Simulation summary

Formula, Symmetry, Functional, Unit cell volume [Å³], Number of atoms in the cell, Volume per atom [Å³]
orthorhombic VWPd2, Cmmm, optB86b-vdW, 116.1, 8, 14.51